Computed values

We ran r²SCAN on Ba₃Al₂F₁₂ (Pnnm, No. 58) and found that its total (electronic + ionic) dielectric constant is 10.2.
We ran r2SCANh on SrMg₂Al₂N₄ (Cm, No. 8) and found that its total (electronic + ionic) dielectric constant is 13.4.
We ran r²SCAN on Cu2MgSn3S8 (R-3m) and found that its total (electronic + ionic) dielectric constant is 14.4.
We ran PBEsol on Cs₂LiTlCl₆ (Fm3̄m, No. 225) (+1% isotropic strain within the (001) plane) and found that its total (electronic + ionic) dielectric constant is 16.7.
When K2CdGeO4 (I-4) is calculated with PBEsol, the total (electronic + ionic) dielectric constant is 12.7.
We ran r²SCAN on γ-tin nitride and found that its total (electronic + ionic) dielectric constant is 15.4.
When La₂Ti₄O₁₁ (C2/c, No. 15) is calculated with r²SCAN, the total (electronic + ionic) dielectric constant is 26.9.
When SrZn₂O₃ (Immm, No. 71) is calculated with PBEsol, the total (electronic + ionic) dielectric constant is 25.9.
We ran PBEsol on NaLi3HfS4 (P-43m) and found that its total (electronic + ionic) dielectric constant is 6.0.
We ran r2SCAN and r2SCAN+rVV10 on alpha-MoO3 (Pnma) and found that its total (electronic + ionic) dielectric constant is 15.5. Experimentally, it has a static permittivity of 35 (298 K).
We ran PBEsol on Rb₂YScSe₄ (P2/m, No. 10) (under uniaxial strain of +2.4% in the [001] direction) and found that its total (electronic + ionic) dielectric constant is 14.8.
When MnV(P₂O₇)₂ (P1, No. 1) is calculated with r2SCAN+U and HSE06, the total (electronic + ionic) dielectric constant is 12.4.